GGA-PBEsol run on Sc2ZrTiCo4 in P4/mmm finished: volume of the unit cell = 115.0 Å³, number of formula units Z = 1
r2SCAN meta-GGA run on PdPo7O16 in P1 finished: volume of the unit cell = 339.6 Å³, number of formula units Z = 1
r2SCAN meta-GGA run on Rb5Cd2Tl11 in Amm2 finished: volume of the unit cell (36 atoms) = 1323 Å³
DFT-LDA run on 1T-titanium disulfide in P-3m1 finished: volume of the unit cell = 51.74 Å³, number of atoms in the cell = 3, volume per atom = 17.25 Å³
r2SCAN meta-GGA run on Y7RhZr8N16 in P-1 finished: volume of the unit cell = 417.0 Å³, number of atoms in the cell = 32
PET-OMat-S (machine-learned potential) run on Rb2ZrBr6 in Fm-3m finished: volume of the unit cell = 1335 Å³, number of formula units Z = 4
GGA-PBEsol run on Sc3LiAl2 in P4/mmm finished: volume of the unit cell (6 atoms) = 116.6 Å³, volume per atom = 19.44 Å³
HSE06 hybrid DFT run on ScTa5 in C2/m finished: volume of the unit cell = 228.0 Å³, number of atoms in the cell = 12
r2SCAN meta-GGA run on Ti5Al11 in I-4m2 finished: volume of the unit cell (Z = 2) = 500.8 Å³, volume per atom = 15.65 Å³
rSCAN run on Sn2GeSi in R3m finished: volume of the unit cell (hexagonal axes) = 338.6 Å³, number of formula units Z = 3, volume per atom = 28.22 Å³
BLYP run on Sc2LiAgHf2Se8 in Imm2 finished: volume of the unit cell (28 atoms) = 734.9 Å³
GGA-PBEsol run on CdZrNi2In in Cmmm finished: volume of the unit cell (Z = 4) = 332.2 Å³
GGA-PBEsol run on wurtzite zinc sulfide in P63mc finished: volume of the unit cell = 76.94 Å³, number of atoms in the cell = 4
rVV10 run on TiSnPtS6 in Cm finished: volume of the unit cell (Z = 2) = 377.0 Å³
GGA-PBEsol run on Sb3Al5PAs7 in Pm finished: volume of the unit cell (16 atoms) = 394.7 Å³
r2SCAN meta-GGA run on Ca6CrRuN6 in R3 finished: volume of the unit cell (hexagonal axes, 42 atoms) = 654.8 Å³
GGA-PBEsol run on CoTe5 in P2/m finished: volume of the unit cell (6 atoms) = 163.8 Å³
PET-OMat-S (machine-learned potential) run on Co2Pd2SiGe in Pm finished: volume of the unit cell (12 atoms) = 157.6 Å³, volume per atom = 13.13 Å³
r2SCAN meta-GGA run on CdInS2Cl in P2/m finished: volume of the unit cell = 121.3 Å³, number of atoms in the cell = 5, volume per atom = 24.27 Å³
r2SCAN meta-GGA run on Mg2HfZr3N6 in P63/mmc finished: volume of the unit cell = 277.9 Å³, number of atoms in the cell = 24
DFT-LDA run on RbMg2AsSe in I-4m2 finished: volume of the unit cell (10 atoms) = 307.2 Å³
GGA-PBE run on CsPt2Si2 in I4/mmm finished: volume of the unit cell = 256.5 Å³, number of formula units Z = 2
GGA-PBEsol run on V8Ir in I4/mmm finished: volume of the unit cell = 233.3 Å³, number of atoms in the cell = 18
r2SCAN meta-GGA run on Fe5Co in Cmmm finished: volume of the unit cell = 138.6 Å³, number of atoms in the cell = 12, volume per atom = 11.55 Å³
r2SCAN+rVV10 run on Cs2PaO3 in Cmcm finished: volume of the unit cell = 581.0 Å³, number of atoms in the cell = 24
HSE03 run on ZrTiPd in P4/nmm finished: volume of the unit cell = 107.6 Å³, number of formula units Z = 2
r2SCAN meta-GGA run on GeICl in Pnma finished: volume of the unit cell = 387.6 Å³, number of atoms in the cell = 12, volume per atom = 32.30 Å³
Stillinger-Weber (force field) run on CdZn3SSe3 in Cm finished: volume of the unit cell = 371.9 Å³, number of formula units Z = 2, volume per atom = 23.24 Å³
BEEF-vdW run on Na2ZnCl4 in Cmmm finished: volume of the unit cell (Z = 2) = 342.6 Å³
r2SCAN+rVV10 run on BaAgSb in P63/mmc finished: volume of the unit cell (Z = 2) = 187.0 Å³
GGA-PBEsol run on PbBi2TiO6 in R3 finished: volume of the unit cell (hexagonal axes) = 447.3 Å³, number of formula units Z = 3
rSCAN run on Al4Bi2AsSb in P-42m finished: volume of the unit cell (8 atoms) = 232.9 Å³